Calculated properties

DFT-r2SCAN run on Cu4Au2Be2Te3 (space group P-4m2) finished: conventional cell volume = 206.1 Å³, number of formula units Z = 1
PET-OMat-S (machine-learned potential) run on CaAuP (space group P-6m2) finished: conventional cell volume (9 atoms) = 191.2 Å³
DFT (LDA) run on UIrGe2 (space group Immm) finished: conventional cell volume (32 atoms) = 575.2 Å³, volume per atom = 17.98 Å³
DFT-r2SCAN run on YFe2OsB2 (space group P6_422) finished: conventional cell volume (Z = 3) = 221.2 Å³
DFT-PBEsol run on GaInO3 II finished: conventional cell volume = 115.8 Å³, number of atoms in the cell = 10
r²SCANh run on C15 YIr2 (space group Fd-3m) finished: conventional cell volume (Z = 8) = 425.5 Å³
PET-OMAD-S (machine-learned potential) run on Hf2N2O (space group Cm) finished: conventional cell volume (Z = 6) = 349.7 Å³, volume per atom = 11.66 Å³
DFT-PBEsol run on Ca5(PO4)3F (space group P63/m) finished: conventional cell volume (Z = 2) = 517.4 Å³
SOGGA run on ZrRhAl5 (space group P4/mmm) finished: conventional cell volume = 116.3 Å³, number of atoms in the cell = 7
vdW-DF-cx run on In5P2As3 (space group C2) finished: conventional cell volume = 547.0 Å³, number of formula units Z = 2
r²SCAN+rVV10 run on RhNi2Zn3 (space group P4/mmm) finished: conventional cell volume (Z = 1) = 72.08 Å³
r²SCAN0 run on orthorhombic ZnGeN2 (space group Pna2_1) finished: conventional cell volume = 178.7 Å³, number of atoms in the cell = 16